LuBaTe2F (space group P4/mmm) by DFT-PBEsol => ΔEf -2.19 eV/atom
ordered CdSnSb0.5P1.5 (space group C2) by r²SCAN+rVV10 => Cd-projected ⟨ωph⟩ 97 cm-1, Sn-projected ⟨ωph⟩ 132 cm-1, Sb-projected ⟨ωph⟩ 128 cm-1, P-projected ⟨ωph⟩ 276 cm-1
NaCaI3 (space group P-6c2) by r²SCAN+rVV10 => closest Ca–I contact distance 3.13 Å, closest Na–I contact distance 3.20 Å
IrScAcO6 (space group P312) by DFT-r2SCAN => Sc 3d electron count per atom (filled states) 1.2, occupied Sc 3d band center relative to the valence band maximum -3.09 eV, Ac 6d electron count per atom (filled states) 0.9, occupied Ac 6d band center relative to the valence band maximum -3.21 eV, Ac 5f electron count per atom (filled states) 0.4, occupied Ac 5f band center relative to the valence band maximum -2.59 eV